Mn$_3$Fe$_2$B$_2$ [No. 15]; r2SCAN meta-GGA; unit cell volume 290.1 Å³; number of atoms in the cell 28
Sc$_3$Ru$_2$Ga [No. 123]; PET-OMAD-S (machine-learned potential); conventional cell volume 99.99 Å³; number of atoms in the cell 6; volume per atom 16.67 Å³